[r2SCAN] Y3Au4Ge2Si2 (space group Immm): plasma frequency = 2.84 eV, rms Fermi velocity = 5.99 ×10⁵ m/s, resistivity times mean free path = 40.1 ×10⁻¹⁶ Ω m², lowest plasma frequency = 2.12 eV, highest plasma frequency = 3.88 eV, resistivity times mean free path along best axis = 24.1 ×10⁻¹⁶ Ω m²
[r2SCAN] CaRuGa₄ (space group Pmma): plasma frequency = 3.97 eV, rms Fermi velocity = 4.89 ×10⁵ m/s, resistivity times mean free path = 16.6 ×10⁻¹⁶ Ω m², lowest plasma frequency = 2.57 eV, highest plasma frequency = 5.08 eV, resistivity times mean free path along best axis = 10.8 ×10⁻¹⁶ Ω m²
[r2SCAN] HfZrTiAg (space group P4mm): plasma frequency = 2.78 eV, rms Fermi velocity = 2.95 ×10⁵ m/s, resistivity times mean free path = 21.2 ×10⁻¹⁶ Ω m², lowest plasma frequency = 2.24 eV, highest plasma frequency = 3.01 eV, resistivity times mean free path along best axis = 18.4 ×10⁻¹⁶ Ω m²
[r2SCAN] MgCo₄P₂ (space group P4₂/mnm): plasma frequency = 2.66 eV, rms Fermi velocity = 2.34 ×10⁵ m/s, resistivity times mean free path = 17.9 ×10⁻¹⁶ Ω m², lowest plasma frequency = 2.28 eV, highest plasma frequency = 3.29 eV, resistivity times mean free path along best axis = 13.4 ×10⁻¹⁶ Ω m²
[r2SCAN] Zr₂MnAu (space group P4/mmm): plasma frequency = 4.88 eV, rms Fermi velocity = 5.33 ×10⁵ m/s, resistivity times mean free path = 11.7 ×10⁻¹⁶ Ω m², lowest plasma frequency = 4.80 eV, highest plasma frequency = 4.92 eV, resistivity times mean free path along best axis = 11.1 ×10⁻¹⁶ Ω m²
[r2SCAN] Cu₄Zn₈In (space group I4/mmm): plasma frequency = 6.09 eV, rms Fermi velocity = 8.50 ×10⁵ m/s, resistivity times mean free path = 12.5 ×10⁻¹⁶ Ω m², lowest plasma frequency = 6.04 eV, highest plasma frequency = 6.18 eV, resistivity times mean free path along best axis = 11.3 ×10⁻¹⁶ Ω m²
[r2SCAN] Sc₃Cu₄Ga₂ (space group C2/m): plasma frequency = 4.20 eV, rms Fermi velocity = 4.78 ×10⁵ m/s, resistivity times mean free path = 14.0 ×10⁻¹⁶ Ω m², lowest plasma frequency = 3.45 eV, highest plasma frequency = 4.59 eV, resistivity times mean free path along best axis = 11.7 ×10⁻¹⁶ Ω m²
[r2SCAN] Hf2Co3Si4 (space group Cmce): plasma frequency = 2.94 eV, rms Fermi velocity = 3.16 ×10⁵ m/s, resistivity times mean free path = 20.5 ×10⁻¹⁶ Ω m², lowest plasma frequency = 2.32 eV, highest plasma frequency = 3.83 eV, resistivity times mean free path along best axis = 13.6 ×10⁻¹⁶ Ω m²
[r2SCAN] MnNiCuGa (space group F-43m): plasma frequency = 6.82 eV, rms Fermi velocity = 7.17 ×10⁵ m/s, resistivity times mean free path = 8.22 ×10⁻¹⁶ Ω m², spin polarisation of current = 53 %
[r2SCAN] TiRhIr₆ (space group Fm3̄m): plasma frequency = 6.72 eV, rms Fermi velocity = 6.04 ×10⁵ m/s, resistivity times mean free path = 7.46 ×10⁻¹⁶ Ω m²
[r²SCAN+U] Sr₂LaCoMnO₇ (space group Cm): plasma frequency = 2.16 eV, rms Fermi velocity = 4.28 ×10⁵ m/s, resistivity times mean free path = 48.3 ×10⁻¹⁶ Ω m², lowest plasma frequency = 0.52 eV, highest plasma frequency = 2.63 eV, resistivity times mean free path along best axis = 32.7 ×10⁻¹⁶ Ω m²
[r2SCAN] MgZr₄Cu (space group P4/mmm): plasma frequency = 2.86 eV, rms Fermi velocity = 3.25 ×10⁵ m/s, resistivity times mean free path = 21.1 ×10⁻¹⁶ Ω m², lowest plasma frequency = 1.87 eV, highest plasma frequency = 3.25 eV, resistivity times mean free path along best axis = 16.4 ×10⁻¹⁶ Ω m²